DFT results

Th5AgIn2 (I4/mcm) was studied in r²SCAN, where its ΔEf equals -0.2 eV/atom. Ti15MnC13 (R3m) was studied in r²SCAN, where its ΔEf equals -0.9 eV/atom. Within r²SCAN, NaCl-type NdN is found to have a ΔEf of -1.6 eV/atom. When NdN (Fm-3m) is measured, the formation enthalpy is -73 kcal/mol (NaCl type). Within SCAN, MgLa2SnO6 (R-3, no. 148) is found to have a ΔEf of -3.2 eV/atom. Within r²SCAN, Ir16GaSi15 (Cm) is found to have a ΔEf of -0.7 eV/atom. Hf6NiAlSb (I4cm, no. 108) was studied in r²SCAN, where its ΔEf equals -0.4 eV/atom. Within RPBE, TiB (Pnma, no. 62) is found to have a ΔEf of -0.8 eV/atom. Measurements on it find a formation enthalpy of -38.3 kcal/mol (298 K, high-temperature equilibrium). Within r²SCAN, Nb2RuB2 (P4/mnc, no. 128) is found to have a ΔEf of -0.7 eV/atom. Within r²SCAN, Al3InSnO8 (Cm, no. 8) is found to have a ΔEf of -2.6 eV/atom. Within MACE-MPA-0 (machine-learned potential), Sr2TeSe2 (I4/mmm, no. 139) is found to have a ΔEf of -1.6 eV/atom. Within PBEsol, Zn2GeO4 (Pbam, no. 55) is found to have a ΔEf of -1.6 eV/atom. Ba4CaHg2Si2 (I4/mcm, no. 140) was studied in r2SCAN+rVV10, where its ΔEf equals -0.4 eV/atom. Within HSE06, HfNbSeSTe2 (P3m1, no. 156) (superlattice period 2 + 2) (remark: doubtful: it includes the strain energy of another functional's geometry) is found to have a ΔEf of -1.0 eV/atom. Ba3Sr3In2Ga (P-62m) was studied in r²SCAN, where its ΔEf equals -0.3 eV/atom. Within r²SCAN, BaAu11Ga (C2/m, no. 12) is found to have a ΔEf of -0.3 eV/atom. NaHf8Cu4Si8As4Te2Se2Cl (I4/mmm, no. 139) was studied in r2SCAN+rVV10, where its ΔEf equals -0.8 eV/atom.